Simulation summary

Calculations on SrGeN<sub>2</sub>O<sub>8</sub> (C2/m) with HSE06 yield a conventional cell volume (Z = 2) of 256.2 Å³.
With HSE06, we obtain for TiNbMn<sub>4</sub> intermetallic (P-3m1) a conventional cell volume of 148.9 Å³ and a number of atoms in the cell of 12.
With PET-MAD-S 1.6 (machine-learned potential), we obtain for Ga<sub>3</sub>SbN<sub>4</sub> (P-43m) a conventional cell volume of 103.7 Å³ and a number of atoms in the cell of 8.
With r²SCAN+U, we obtain for Cs2CrTiCl6 (P2/c) a conventional cell volume (Z = 2) of 578.6 Å³.
With r²SCAN+D4, we obtain for C2N2SeS2 (Pnma) a conventional cell volume of 543.2 Å³, a number of atoms in the cell of 28 and a volume per atom of 19.40 Å³.
With r²SCAN+rVV10, we obtain for ThIF3 (Pnma) a conventional cell volume (20 atoms) of 363.4 Å³ and a volume per atom of 18.17 Å³.
Calculations on the tungsten manganese silicide WMn<sub>2</sub>Si (Fm-3m) with PBEsol yield a conventional cell volume (16 atoms) of 188.5 Å³.
Calculations on CaZnO2 (Pnma) with HSE06 yield a conventional cell volume (Z = 4) of 191.9 Å³ and a volume per atom of 11.99 Å³.